Crystal  Space group  Method  Result
Sn2Pd2SmPr3O14  C2/m, #12  DFT (r2SCAN)  volume of the conventional unit cell (44 atoms) 582.6 Å³
hafnium thallium nitride Hf5Tl2N3  R-3m, #166  PET-OMat-S (machine-learned potential)  unit cell volume (hexagonal axes) 482.0 Å³; number of formula units Z 3
strontium hafnium tin oxide Sr2HfSnO6  Fm-3m, #225  DFT-PBEsol  conventional cell volume (Z = 4) 543.4 Å³
zirconium (Zr)  Fm-3m, #225  DFT (LDA)  unit cell volume 86.80 Å³; number of atoms in the cell 4
C4N5Se3  P-1  optPBE-vdW  unit cell volume (24 atoms) 371.1 Å³
magnesium titanium niobium nitride Mg2Ti2NbN5  I41/a, #88  DFT (r2SCAN)  unit cell volume 788.0 Å³; number of formula units Z 8
AlGeSe  R-3m, #166  rev-vdW-DF2  unit cell volume (hexagonal axes, Z = 6) 442.8 Å³; volume per atom 24.60 Å³
manganese gallium germanide Mn8Ga3Ge  Amm2, #38  SevenNet-l3i5 (machine-learned potential)  conventional cell volume (24 atoms) 316.1 Å³